DFT results

| Compound | Symmetry | System | Method | Remark | Result |
|---|---|---|---|---|---|
| La3Co7Ni2 | R-3m | - | r2SCAN | - | heat of formation -0.01 eV atom⁻¹ |
| monoclinic KFe<sub>2</sub>I<sub>8</sub> | No. 12 | - | r²SCAN+U+rVV10 | - | electron effective mass m* 7.30 m_0 |
| orthorhombic ZrP<sub>2</sub> | No. 62 | - | HSE06 + SOC | - | undoped Seebeck coefficient at 600 K -4 uV/K; undoped Seebeck coefficient at 900 K -7 uV/K |
| orthorhombic Sr<sub>2</sub>ZnP<sub>2</sub> | No. 36 | conduction electrons | r²SCAN + SOC | - | 300 K Seebeck coefficient when doped to 1e+18 carriers per cubic centimeter -430 uV/K; 300 K Seebeck coefficient when doped to 1e+19 carriers per cubic centimeter -241 uV/K; 300 K Seebeck coefficient when doped to 1e+20 carriers per cubic centimeter -92 uV/K; 300 K Seebeck coefficient when doped to 1e+21 carriers per cubic centimeter -38 uV/K |
| cubic Sc<sub>2</sub>(CO<sub>3</sub>)<sub>3</sub> | No. 199 | - | r2SCAN | has imaginary modes | maximum imaginary frequency in the phonon spectrum (given as negative) -150 cm^-1; phonon cutoff frequency 1631 cm^-1 |
| monoclinic Sc<sub>2</sub>PtSi<sub>2</sub> | No. 12 | - | HSE06 | - | calculated VBM–CBM gap 0.00 eV |
| LiCo5Al6 | Cmmm | - | r2SCAN | - | absorption cross section per unit volume of a small sphere in water from 400 to 700 nm 21 μm²/μm³; absorption cross section per unit volume of a small sphere in water from 700 to 1350 nm 6.9 μm²/μm³ |
| Fddd Sc<sub>2</sub>Te<sub>3</sub>(001)/Ia-3 Pr<sub>2</sub>O<sub>3</sub>(110) stack | - | - | r²SCAN+rVV10 with HSE06 band edges | 4f levels left out | valence-band edge of Sc<sub>2</sub>Te<sub>3</sub> above that of Pr<sub>2</sub>O<sub>3</sub> 2.92 eV; conduction-band edge of Sc<sub>2</sub>Te<sub>3</sub> above that of Pr<sub>2</sub>O<sub>3</sub> -1.80 eV |
| HfZrZn2 | Fm-3m | - | r2SCAN | - | shear modulus of elasticity 53.4 GPa; modulus of elasticity 140 GPa; Poisson's ratio (μ) 0.31; ρ 9.24 g/cm³; bulk modulus B 120 GPa; Ranganathan–Ostoja-Starzewski anisotropy index 1.7 |
| P-4m2 AlInAs2(100) [zincblende (110)] on R-3m Ba3V2O8(0001) | - | - | r²SCAN+rVV10 with HSE06 band edges | - | valence-band edge of AlInAs<sub>2</sub> above that of Ba<sub>3</sub>V<sub>2</sub>O<sub>8</sub> 0.76 eV; conduction-band edge of AlInAs<sub>2</sub> above that of Ba<sub>3</sub>V<sub>2</sub>O<sub>8</sub> -3.18 eV |
| monoclinic HgSnBrCl | No. 6 | - | r²SCAN+rVV10 | - | heat of formation -0.66 eV atom⁻¹ |
| kesterite Cu2ZnSnSe4 | I-4 | Zn 2p core level, reference: zinc, in space group 194 | r2SCAN | - | binding energy with respect to the top of the valence band 1021.80 eV; BE shift 0.00 eV; core-level shift excluding final-state screening -0.72 eV; BE shift due to core-hole screening 0.73 eV |
| Ti3O5 | P2/c | (100) surface, ending in half a plane of O over O and Ti | r²SCAN+U | - | surface energy averaged over both terminations 1.17 J/m2; energy of filled surface states above the top of the valence band 0.16 eV; azimuthally averaged mean surface stress (tensile > 0) -1.0 N/m |
| tetragonal Ta<sub>2</sub>Co | No. 140 | - | PBEsol + SOC | - | room-temperature resistivity 52.0 μΩ·cm |
| orthorhombic K<sub>2</sub>LiInAs<sub>2</sub> | No. 64 | substitutional magnesium impurity at the lithium site (MgLi), at the allowed chemical potentials that minimize its formation energy | r²SCAN+rVV10 with HSE06 band edges | - | formation energy for E<sub>F</sub> in the middle of the band gap 0.09 eV |
| orthorhombic YSi | No. 62 | - | r2SCAN | - | mean imaginary dielectric constant ε₂ due to interband transitions at wavelengths of 800 to 2500 nm 18 |